ordered ZnSe$_{0.75}$S$_{0.25}$ in R3m, no. 160 by r2SCAN => linear thermal expansion coefficient α$_{a}$ at 300 K 7.8 ×10⁻⁶ K⁻¹, thermal expansion coefficient along the b axis at 300 K 7.8 ×10⁻⁶ K⁻¹, lattice thermal expansion coefficient (1/c)(dc/dT) at 300 K 7.6 ×10⁻⁶ K⁻¹
CoSn in P6/mmm, no. 191 by r2SCAN => linear thermal expansion coefficient α$_{a}$ at 300 K 11.4 ×10⁻⁶ K⁻¹, thermal expansion coefficient along the b axis at 300 K 11.4 ×10⁻⁶ K⁻¹, lattice thermal expansion coefficient (1/c)(dc/dT) at 300 K 10.7 ×10⁻⁶ K⁻¹